Simulation summary

compound, space group, theory, result
Y4IrAl, F-43m, r²SCAN, electric field gradient (EFG) V_zz at aluminum nuclei 1.29 ×10²¹ V/m²; quadrupole asymmetry parameter for aluminum 0.00; Al NQCC (absolute value) 4.59 MHz; highest nuclear quadrupole resonance frequency of aluminum 1.38 MHz
Ba2Ag3Ga5, No. 72, r²SCAN, electric field gradient (EFG) V_zz at barium nuclei 2.12 ×10²¹ V/m²; quadrupole asymmetry parameter for barium 0.57; Ba NQCC (absolute value) 12.1 MHz; highest nuclear quadrupole resonance frequency of barium 6.36 MHz
Fe2NiSi, I4/mmm, r²SCAN, electric field gradient (EFG) V_zz at iron nuclei 3.19 ×10²¹ V/m²; quadrupole asymmetry parameter for iron 0.00; electric field gradient (EFG) V_zz at nickel nuclei -4.70 ×10²¹ V/m²; quadrupole asymmetry parameter for nickel 0.00; Ni NQCC (absolute value) 18.4 MHz; highest nuclear quadrupole resonance frequency of nickel 9.20 MHz
Ca2Rh3CuSb4, No. 115, r²SCAN, electric field gradient (EFG) V_zz at calcium nuclei 0.68 ×10²¹ V/m²; quadrupole asymmetry parameter for calcium 0.92; Ca NQCC (absolute value) 0.670 MHz; highest nuclear quadrupole resonance frequency of calcium 0.130 MHz; electric field gradient (EFG) V_zz at copper nuclei 0.41 ×10²¹ V/m²; quadrupole asymmetry parameter for copper 0.00
ZrVCo2, No. 62, r²SCAN, electric field gradient (EFG) V_zz at zirconium nuclei 3.33 ×10²¹ V/m²; quadrupole asymmetry parameter for zirconium 0.25; Zr NQCC (absolute value) 14.2 MHz; highest nuclear quadrupole resonance frequency of zirconium 4.20 MHz; electric field gradient (EFG) V_zz at vanadium nuclei 1.10 ×10²¹ V/m²; quadrupole asymmetry parameter for vanadium 0.77
Sc4SBr6, No. 55, r2SCAN+rVV10, electric field gradient (EFG) V_zz at sulfur nuclei 0.76 ×10²¹ V/m²; quadrupole asymmetry parameter for sulfur 0.40; S NQCC (absolute value) 1.28 MHz; highest nuclear quadrupole resonance frequency of sulfur 0.657 MHz
Mg2Pd5As2, No. 123, r²SCAN, electric field gradient (EFG) V_zz at arsenic nuclei 8.85 ×10²¹ V/m²; quadrupole asymmetry parameter for arsenic 0.00; As NQCC (absolute value) 66.5 MHz; highest nuclear quadrupole resonance frequency of arsenic 33.3 MHz
C24H24N2O12, No. 2, r2SCAN+rVV10, electric field gradient (EFG) V_zz at nitrogen nuclei -2.52 ×10²¹ V/m²; quadrupole asymmetry parameter for nitrogen 0.75; N NQCC (absolute value) 1.25 MHz; highest nuclear quadrupole resonance frequency of nitrogen 1.17 MHz
Na2Zr4(AsO4)3(PO4)3, No. 155, r²SCAN, electric field gradient (EFG) V_zz at sodium nuclei -0.72 ×10²¹ V/m²; quadrupole asymmetry parameter for sodium 0.00; Na NQCC (absolute value) 1.80 MHz; highest nuclear quadrupole resonance frequency of sodium 0.899 MHz; electric field gradient (EFG) V_zz at arsenic nuclei 1.24 ×10²¹ V/m²; quadrupole asymmetry parameter for arsenic 0.52
Ti3Rh4Al8, Fm-3m, r²SCAN, electric field gradient (EFG) V_zz at titanium nuclei 2.63 ×10²¹ V/m²; quadrupole asymmetry parameter for titanium 0.00; Ti NQCC (absolute value) 15.7 MHz; highest nuclear quadrupole resonance frequency of titanium 3.36 MHz
C18H2BrClF10, No. 2, r2SCAN+rVV10, electric field gradient (EFG) V_zz at bromine nuclei 76.4 ×10²¹ V/m²; quadrupole asymmetry parameter for bromine 0.09; Br NQCC (absolute value) 570 MHz; highest nuclear quadrupole resonance frequency of bromine 286 MHz; electric field gradient (EFG) V_zz at chlorine nuclei 36.6 ×10²¹ V/m²; quadrupole asymmetry parameter for chlorine 0.12
CaLaRh4Ge4, No. 123, r²SCAN, electric field gradient (EFG) V_zz at calcium nuclei -1.73 ×10²¹ V/m²; quadrupole asymmetry parameter for calcium 0.00; Ca NQCC (absolute value) 1.70 MHz; highest nuclear quadrupole resonance frequency of calcium 0.365 MHz; electric field gradient (EFG) V_zz at lanthanum nuclei -7.92 ×10²¹ V/m²; quadrupole asymmetry parameter for lanthanum 0.00
CaAgSb, No. 186, r2SCAN+rVV10, electric field gradient (EFG) V_zz at calcium nuclei 0.52 ×10²¹ V/m²; quadrupole asymmetry parameter for calcium 0.00; Ca NQCC (absolute value) 0.510 MHz; highest nuclear quadrupole resonance frequency of calcium 0.109 MHz; electric field gradient (EFG) V_zz at silver nuclei 4.16 ×10²¹ V/m²; quadrupole asymmetry parameter for silver 0.00
SrCa2InN, No. 123, r2SCAN+rVV10, electric field gradient (EFG) V_zz at strontium nuclei -14.5 ×10²¹ V/m²; quadrupole asymmetry parameter for strontium 0.24; Sr NQCC (absolute value) 107 MHz; highest nuclear quadrupole resonance frequency of strontium 17.8 MHz; electric field gradient (EFG) V_zz at calcium nuclei -9.43 ×10²¹ V/m²; quadrupole asymmetry parameter for calcium 0.07
SrCaRh2Zn, Imm2, r²SCAN, electric field gradient (EFG) V_zz at strontium nuclei -6.38 ×10²¹ V/m²; quadrupole asymmetry parameter for strontium 0.29; Sr NQCC (absolute value) 47.1 MHz; highest nuclear quadrupole resonance frequency of strontium 7.79 MHz; electric field gradient (EFG) V_zz at calcium nuclei -2.85 ×10²¹ V/m²; quadrupole asymmetry parameter for calcium 0.76
Zr6RuSn2, No. 189, r²SCAN, electric field gradient (EFG) V_zz at ruthenium nuclei 16.9 ×10²¹ V/m²; quadrupole asymmetry parameter for ruthenium 0.00; Ru NQCC (absolute value) 188 MHz; highest nuclear quadrupole resonance frequency of ruthenium 56.3 MHz; electric field gradient (EFG) V_zz at tin nuclei 16.6 ×10²¹ V/m²; quadrupole asymmetry parameter for tin 0.00
C18H16Cl2N4O2S2, No. 2, r2SCAN+rVV10, electric field gradient (EFG) V_zz at oxygen nuclei -15.4 ×10²¹ V/m²; quadrupole asymmetry parameter for oxygen 0.13; O NQCC (absolute value) 9.51 MHz; highest nuclear quadrupole resonance frequency of oxygen 2.85 MHz; electric field gradient (EFG) V_zz at sulfur nuclei 20.5 ×10²¹ V/m²; quadrupole asymmetry parameter for sulfur 0.75
CaCo2(PO4)2, No. 2, r2SCAN+U, electric field gradient (EFG) V_zz at calcium nuclei -1.82 ×10²¹ V/m²; quadrupole asymmetry parameter for calcium 0.81; Ca NQCC (absolute value) 1.80 MHz; highest nuclear quadrupole resonance frequency of calcium 0.359 MHz
Sr2CuO2(CO3), No. 87, r²SCAN, electric field gradient (EFG) V_zz at copper nuclei -5.65 ×10²¹ V/m²; quadrupole asymmetry parameter for copper 0.02; Cu NQCC (absolute value) 30.1 MHz; highest nuclear quadrupole resonance frequency of copper 15.0 MHz; electric field gradient (EFG) V_zz at carbon nuclei 3.26 ×10²¹ V/m²; quadrupole asymmetry parameter for carbon 0.01
AgBi2O4, No. 130, r²SCAN, electric field gradient (EFG) V_zz at oxygen nuclei -6.12 ×10²¹ V/m²; quadrupole asymmetry parameter for oxygen 0.35; O NQCC (absolute value) 3.79 MHz; highest nuclear quadrupole resonance frequency of oxygen 1.11 MHz
Sm3Au3Bi4, No. 220, r2SCAN+rVV10, electric field gradient (EFG) V_zz at bismuth nuclei -44.7 ×10²¹ V/m²; quadrupole asymmetry parameter for bismuth 0.00; Bi NQCC (absolute value) 456 MHz; highest nuclear quadrupole resonance frequency of bismuth 75.9 MHz
VCr2Si, No. 131, r²SCAN, electric field gradient (EFG) V_zz at vanadium nuclei 3.20 ×10²¹ V/m²; quadrupole asymmetry parameter for vanadium 0.08; V NQCC (absolute value) 4.03 MHz; highest nuclear quadrupole resonance frequency of vanadium 0.862 MHz; electric field gradient (EFG) V_zz at chromium nuclei 1.16 ×10²¹ V/m²; quadrupole asymmetry parameter for chromium 0.78
Y2MnPt3Ge4, P-4m2, r²SCAN, electric field gradient (EFG) V_zz at yttrium nuclei 4.28 ×10²¹ V/m²; quadrupole asymmetry parameter for yttrium 0.25; electric field gradient (EFG) V_zz at manganese nuclei 1.43 ×10²¹ V/m²; quadrupole asymmetry parameter for manganese 0.92; Mn NQCC (absolute value) 11.4 MHz; highest nuclear quadrupole resonance frequency of manganese 3.05 MHz
Ca2HfZrAs4, No. 10, r²SCAN, electric field gradient (EFG) V_zz at hafnium nuclei -4.75 ×10²¹ V/m²; quadrupole asymmetry parameter for hafnium 0.07; Hf NQCC (absolute value) 387 MHz; highest nuclear quadrupole resonance frequency of hafnium 82.9 MHz; electric field gradient (EFG) V_zz at zirconium nuclei -2.03 ×10²¹ V/m²; quadrupole asymmetry parameter for zirconium 0.04
KNaMg2Sb2, No. 99, r2SCAN+rVV10, electric field gradient (EFG) V_zz at potassium nuclei 0.109 ×10²¹ V/m²; quadrupole asymmetry parameter for potassium 0.00; K NQCC (absolute value) 0.159 MHz; highest nuclear quadrupole resonance frequency of potassium 0.080 MHz; electric field gradient (EFG) V_zz at sodium nuclei 0.064 ×10²¹ V/m²; quadrupole asymmetry parameter for sodium 0.00
Ni9GeAs2, No. 123, r²SCAN, electric field gradient (EFG) V_zz at germanium nuclei -0.61 ×10²¹ V/m²; quadrupole asymmetry parameter for germanium 0.00; Ge NQCC (absolute value) 2.90 MHz; highest nuclear quadrupole resonance frequency of germanium 0.483 MHz; electric field gradient (EFG) V_zz at arsenic nuclei 0.68 ×10²¹ V/m²; quadrupole asymmetry parameter for arsenic 0.00
La3Cu4Sb4O2, I4/mmm, r²SCAN, electric field gradient (EFG) V_zz at copper nuclei -2.70 ×10²¹ V/m²; quadrupole asymmetry parameter for copper 0.59; Cu NQCC (absolute value) 14.3 MHz; highest nuclear quadrupole resonance frequency of copper 7.58 MHz; electric field gradient (EFG) V_zz at oxygen nuclei 0.01 ×10²¹ V/m²
C18H14N4O2S, No. 2, r2SCAN+rVV10, electric field gradient (EFG) V_zz at sulfur nuclei -23.3 ×10²¹ V/m²; quadrupole asymmetry parameter for sulfur 0.85; S NQCC (absolute value) 39.1 MHz; highest nuclear quadrupole resonance frequency of sulfur 21.8 MHz
V(SO4)2, C2/m, r2SCAN+U+rVV10, electric field gradient (EFG) V_zz at vanadium nuclei 7.89 ×10²¹ V/m²; quadrupole asymmetry parameter for vanadium 0.31; V NQCC (absolute value) 9.92 MHz; highest nuclear quadrupole resonance frequency of vanadium 2.10 MHz; electric field gradient (EFG) V_zz at sulfur nuclei -5.54 ×10²¹ V/m²; quadrupole asymmetry parameter for sulfur 0.28
Zr8Al, No. 139, r²SCAN, electric field gradient (EFG) V_zz at aluminum nuclei -0.62 ×10²¹ V/m²; quadrupole asymmetry parameter for aluminum 0.00; Al NQCC (absolute value) 2.20 MHz; highest nuclear quadrupole resonance frequency of aluminum 0.660 MHz
MgZnGeO4, No. 91, r²SCAN, electric field gradient (EFG) V_zz at magnesium nuclei 1.02 ×10²¹ V/m²; quadrupole asymmetry parameter for magnesium 0.05; Mg NQCC (absolute value) 4.92 MHz; highest nuclear quadrupole resonance frequency of magnesium 1.48 MHz; electric field gradient (EFG) V_zz at zinc nuclei 3.09 ×10²¹ V/m²; quadrupole asymmetry parameter for zinc 0.04
LaRh6GeAs3, No. 187, r²SCAN, electric field gradient (EFG) V_zz at lanthanum nuclei -3.98 ×10²¹ V/m²; quadrupole asymmetry parameter for lanthanum 0.00; La NQCC (absolute value) 19.8 MHz; highest nuclear quadrupole resonance frequency of lanthanum 4.25 MHz; electric field gradient (EFG) V_zz at germanium nuclei -0.58 ×10²¹ V/m²; quadrupole asymmetry parameter for germanium 0.00